Calculated properties

According to rev-vdW-DF2, Hf2 Pt6 Sr3 Ti1 in Cmmm, orthorhombic (remark: doubtful: it includes the strain energy of another functional's geometry) has a mixing enthalpy with respect to P4/mmm SrHfPt₂ and P4/mmm SrTiPt₂ of 3.578 meV atom⁻¹.